DFT results

formula  space group  method  remark  result
Rb2Au2SeTe  Amm2  DFT (LDA)  -  volume of the conventional unit cell 385.2 Å³; number of atoms in the cell 12; volume per atom 32.10 Å³
purple plague (Al2Au)  Fm-3m  BLYP  -  cell volume V (12 atoms) 237.8 Å³
NH4FePO4·H2O  Pc  r²SCAN+U+rVV10  -  cell volume (28 atoms) 236.0 Å³; volume per atom 8.430 Å³
In2B3  C2/m  DFT-r2SCAN  -  unit cell volume (Z = 32) 2520 Å³
HfTi2N2  Immm  DFT-r2SCAN  -  conventional cell volume 123.3 Å³; number of formula units Z 2; volume per atom 12.33 Å³
Sr2Ca4N3Cl3  P-3m1  DFT-r2SCAN  -  unit-cell volume (12 atoms) 242.9 Å³
Cu2CoSnS4  I-42m  PBE0  -  unit cell volume (16 atoms) 318.9 Å³
Hf2MnCu  Fm-3m  DFT-r2SCAN  -  unit cell volume (16 atoms) 256.8 Å³
Lu  P63/mmc  DFT-r2SCAN  -  volume of the conventional unit cell (2 atoms) 58.04 Å³; volume per atom 29.02 Å³
Ni6SbSe2  I4mm  DFT-PBE  -  unit cell volume 256.8 Å³; number of formula units Z 2; volume per atom 14.27 Å³
Ru8ZnGa23  C2/m  DFT-r2SCAN  -  unit cell volume 1121 Å³; number of atoms in the cell 64; volume per atom 17.51 Å³
CsCdTlF4  I4mm  DFT-r2SCAN  -  cell volume V 282.5 Å³; number of formula units Z 2
ScAl2Ga3As6  P31m  PET-MAD-S 1.6 (machine-learned potential)  -  cell volume V (12 atoms) 286.8 Å³; volume per atom 23.90 Å³
SnGe  P63/mmc  GFN1-xTB (tight binding)  doubtful: it relaxed to a cell whose proportions differ from the given one's by over 8%  conventional cell volume 85.89 Å³; number of formula units Z 2; volume per atom 21.47 Å³
SrPbSeS  R3m  r²SCAN+rVV10  -  cell volume (hexagonal axes, Z = 3) 340.1 Å³
KNaS  P63/mmc  DFT-r2SCAN  -  volume of the unit cell (6 atoms) 152.6 Å³
Nb2Mo2C3  C2/m  DFT-PBEsol  -  volume of the conventional unit cell 165.8 Å³; number of atoms in the cell 14
BaSrCu4O8  Cmmm  DFT-r2SCAN  -  unit cell volume 412.4 Å³; number of formula units Z 2
TiNbN2  I41/amd  DFT-r2SCAN  -  volume of the unit cell 162.6 Å³; number of atoms in the cell 16
ordered ZnS0.5Se0.5  Pmn21  PET-OMat-S (machine-learned potential)  -  unit cell volume 175.0 Å³; number of atoms in the cell 8
Cs2ZrClBr5  I4mm  DFT-PBEsol  -  unit-cell volume 620.1 Å³; number of formula units Z 2
TiO2  P3121  PET-OMAD-S (machine-learned potential)  -  unit cell volume 176.4 Å³; number of formula units Z 3; volume per atom 19.60 Å³
Fe2P-type BaCl2  -  DFT (LDA)  -  volume of the conventional unit cell (Z = 3) 242.8 Å³
NaTlRaO3  C2/c  DFT-r2SCAN  -  unit-cell volume (Z = 4) 407.3 Å³